Computed values

Mg6ZnO7 (magnesium zinc oxide) (space group R-3m), at 2 GPa
functional: DFT-r2SCAN
volume per atom: 9 Å³/atom

CdCrSn intermetallic (space group P4/nmm)
functional: r2SCAN+rVV10
volume per atom: 21 Å³/atom

S5SeTaTi2 (space group P3m1)
functional: rVV10
volume per atom: 20 Å³/atom

AsGeMg2P3Sn (space group P1)
functional: DFT-r2SCAN
volume per atom: 24 Å³/atom

CrSe3 (chromium selenide) (space group P2_1/m)
functional: r2SCAN+rVV10
volume per atom: 23 Å³/atom

NiGaCr4S8 (nickel gallium chromium sulfide) (space group F-43m)
functional: DFT-r2SCAN
volume per atom: 17 Å³/atom

MgCu2Zn4 intermetallic (space group I4/mmm)
functional: DFT-r2SCAN
volume per atom: 14 Å³/atom

La6Ir2C (lanthanum iridium carbide) (space group P2_1/c)
functional: DFT-r2SCAN
volume per atom: 28 Å³/atom